{"compound": "(100) Y₂ScInN₄ surface", "space_group": "Pmm2, orthorhombic", "system": "11.9-Å-thick slab", "method": "DFT-PBEsol", "surface energy γ [J m-2]": 1.00}
{"compound": "(311) γ-silicon nitride surface", "space_group": "Fd-3m, cubic", "method": "DFT-r2SCAN", "remark": "may be polar", "surface energy γ [J m-2]": 3.17, "experiment": "Si3N4 (phase not stated): mean surface energy = 1.8 J/m² (powder, clean, not oxidised)"}